DFT results

BaAc₂PtO₅ [P4/mbm] | r2SCAN shifted to the HSE06 gap+SOC | n⊥c (λ = 589 nm): 2.24 | refractive index nc at 589 nm: 2.25
CsPoF₆ [R3̄m] | r2SCAN shifted to the HSE06 gap | n⊥c (λ = 589 nm): 1.57 | refractive index nc at 589 nm: 1.58
PuSe₂IBr [P1̄] | r2SCAN+rVV10 shifted to the HSE06 gap | index of refraction at 589 nm along a principal axis tilted 28° from a: 2.10 | index of refraction at 62° to the b-axis for a wavelength of 589 nm: 2.33 | refractive index at 589 nm at 48° to the c axis: 2.69
NaTlCaBr₄ [Imma] | r2SCAN+rVV10 shifted to the HSE06 gap | refractive index along the a axis at 589 nm: 1.91 | refractive index for 589 nm light polarised parallel to the b-axis: 1.89 | refractive index nc at 589 nm: 1.89
LiHgInF6 [P42nm] | r2SCAN shifted to the HSE06 gap | n⊥c (λ = 589 nm): 1.55 | refractive index nc at 589 nm: 1.58
C₁₂H₈BrCuN₂ [P1̄] | r2SCAN+rVV10 shifted to the HSE06 gap | index of refraction at 55° to the b-axis for a wavelength of 589 nm: 1.76 | index of refraction at 38° to the b-axis for a wavelength of 589 nm: 2.11 | refractive index at 589 nm at 47° to the c axis: 2.45
BaMn(PO₄)₂ [P3̄] | r2SCAN+U shifted to the HSE06 gap | n⊥c (λ = 589 nm): 1.98 | refractive index nc at 589 nm: 2.00
FrCrBr₃ [C2/m] | r2SCAN+U+rVV10 shifted to the HSE06 gap | index of refraction at 589 nm along a principal axis tilted 38° from a: 1.87 | refractive index for 589 nm light polarised parallel to the b-axis: 1.88 | refractive index at 589 nm at 40° to the c axis: 1.91
CrTa₂O₆ [P1̄] | r2SCAN+U shifted to the HSE06 gap | index of refraction at 12° to the b-axis for a wavelength of 589 nm: 1.11 | index of refraction at 589 nm along a principal axis tilted 13° from a: 1.14 | index of refraction at 589 nm for light polarized perpendicular to the ab-plane: 2.69
Rb₂DyAcSe₄ [P2/m] | r2SCAN+rVV10 shifted to the HSE06 gap | index of refraction at 589 nm for light polarized perpendicular to the ab-plane: 2.25 | refractive index for 589 nm light polarised parallel to the b-axis: 2.38 | refractive index along the a axis at 589 nm: 2.40
C6H13Cl2NO [P-1] | r2SCAN+rVV10 shifted to the HSE06 gap | index of refraction at 5° to the b-axis for a wavelength of 589 nm: 1.60 | index of refraction at 589 nm along a principal axis tilted 28° from a: 1.62 | refractive index at 589 nm at 35° to the c axis: 1.66
Li2Nb4O11 [C2/c] | r2SCAN shifted to the HSE06 gap | refractive index along the a axis at 589 nm: 2.26 | refractive index for 589 nm light polarised parallel to the b-axis: 2.30 | index of refraction at 589 nm for light polarized perpendicular to the ab-plane: 2.37
Cs₄AuICl₂ [I4/mmm] | r2SCAN+rVV10 shifted to the HSE06 gap | n⊥c (λ = 589 nm): 1.82 | refractive index nc at 589 nm: 1.81
Na₄Tm₃ScTe₈ [R3̄m] | r2SCAN+rVV10 shifted to the HSE06 gap | n⊥c (λ = 589 nm): 3.16 | refractive index nc at 589 nm: 2.77
ZnVCl₄ [P2/m] | r2SCAN+U+rVV10 shifted to the HSE06 gap | refractive index nc at 589 nm: 1.87 | refractive index for 589 nm light polarised parallel to the b-axis: 1.95 | refractive index along the a axis at 589 nm: 1.96
VSbO4 [I41md] | r2SCAN shifted to the HSE06 gap | n⊥c (λ = 589 nm): 2.58 | refractive index nc at 589 nm: 2.43